First-principles data

* Pt4Sr2LiGe3 in P-4m2, tetragonal: r2SCAN states at the Fermi level 0.47 per eV per atom
* Au7CuCa2 in P-4m2, tetragonal: r2SCAN states at the Fermi level 0.42 per eV per atom